With r2SCAN+rVV10, we obtain for the antiperovskite Sr₃GeO (100) surface (Pnma) a surface energy of 0.8 J/m2. Calculations on V₃Fe₄Ga (Pmmm) with rVV10 yield a ΔE_f of -0.2 eV atom⁻¹. Calculations on Na4H2O2BrCl (Pm) with DFT-PBEsol yield a mean atomic volume of 16 A^3/atom. With r2SCAN+U, we obtain for MnSnF₆ (P312) a V_zz at the Mn nucleus of -1.39 ×10²¹ V/m², a η of the EFG at Mn of 0.00, a Mn NQCC (absolute value) of 11.1 MHz, a frequency of the uppermost Mn NQR line of 3.32 MHz, a V_zz at the Sn nucleus of -2.24 ×10²¹ V/m² and a η of the EFG at Sn of 0.00. With GW (G0W0@HSE06), we obtain for Ag6GeO4(SO4) (I41/amd) a calculated VBM–CBM gap of 1.5 eV. With PBEsol+DMFT, we obtain for TaNbV₂O₆ (R3) a largest persistent d-electron local moment in the paramagnet of 2.133 Bohr magnetons and a max. d-shell μ_inst of 2.455 Bohr magnetons. With DFT-r2SCAN, we obtain for Ca₈AgSn₂ (C2/m) a bulk elastic modulus of 27 GPa. Calculations on BaI₂F₈ (I4̄) with DFT-r2SCAN yield a hull distance of 44 meV atom⁻¹, a cohesive energy per atom of 3.25 eV atom⁻¹, a density ρ of 4.26 g/cm^3 and a ΔH_f (incl. SOC) of -2.200 eV atom⁻¹. With DFT-r2SCAN, we obtain for the Au₃Pd/a-HfO₂ interface (remark: a learned potential made the glass) a Φ_m of the separated electrode of 5.172 eV and an unrelaxed work of adhesion of 0.681 J/m2. Calculations on C on Sb's site in HgGa4Sb4Te (R3m) (site 3a at 0 0 0.85, in the growth that favours it most) with r2SCAN+rVV10 with HSE06 band edges yield a defect formation energy at the valence band maximum (q = 0) of 2.85 eV and a defect formation energy at the valence band maximum (q = -1) of 2.87 eV. Calculations on Ca₇Ni₄Sn₁₃ (P4/m) with DFT-r2SCAN yield an intensity reflection coefficient at 450 nm of 54 %, an intensity reflection coefficient at 550 nm of 54 %, an intensity reflection coefficient at 633 nm of 53 % and an intensity reflection coefficient at 650 nm of 53 %. With DFT-r2SCAN, we obtain for Cs₂MnTe₂ (Ibam) a density ρ of 4.32 g/cm^3, an energy above the convex hull of competing phases of -37 meV atom⁻¹ and a cohesive energy per atom of 2.96 eV atom⁻¹. With DFT-HSE06, we obtain for YPt₃Ga₄ (P4/mmm) a ΔE_f of -0.9 eV atom⁻¹. With r2SCAN with HSE06 band edges, we obtain for an oxygen monovacancy (V_O) in Ba₂InO₃F (P4/nmm) (Wyckoff position 4f (0.75, 0.25, 0.26), growth conditions most favorable for the defect) (remark: further charges may be stable) a ΔH_f (E_F = E_VBM + E_g/2) of 0.85 eV. With DFT-r2SCAN, we obtain for MgCu2Te2 (R-3m) a softest optical mode frequency at q = 0 (negative if unstable) of 34.71 1/cm. Calculations on Mg2HgZn3O6 (P3m1) with DFT-HSE06 yield a calculated VBM–CBM gap of 1.2 eV.